DFT results

When Co6TaHf2Sc3 (Cmmm, no. 65) is calculated with SevenNet-l3i5 (machine-learned potential), the unit-cell volume (24 atoms) is 374.7 Å³ and the volume per atom is 15.61 Å³.
We ran LDA on Cu4AgCa (I-4m2, no. 119) and found that its cell volume V is 169.0 Å³ and its number of formula units Z is 2.
When Cu2Ti3 (I4/mmm, no. 139) is calculated with r2SCAN, the unit-cell volume (Z = 2) is 147.4 Å³ and the volume per atom is 14.74 Å³.
When Os4Ta3Li (I4_1/amd, no. 141) is calculated with r2SCAN, the cell volume (Z = 4) is 487.0 Å³.
When NbTiO4 (I-4m2, no. 119) is calculated with PBEsol, the cell volume is 145.6 Å³ and the number of formula units Z is 2.
When Al5N3As2 (I-4m2, no. 119) is calculated with revPBE, the cell volume V is 300.6 Å³ and the number of formula units Z is 2.
We ran MS2 on GaMnInCl6 (P312, no. 149) and found that its unit cell volume (9 atoms) is 248.0 Å³.
We ran HSE06 on Nb2TaSb3 (I4_1md, no. 109) and found that its unit cell volume is 499.5 Å³, its number of formula units Z is 4 and its volume per atom is 20.81 Å³.